Crystal & Method & Relative energy (quartz form = 0) [kJ/mol per T] \\
\hline
zeolitic SiO2 of FER topology under 3 bar at 270 K & PBE-D3(BJ) & 10.3 \\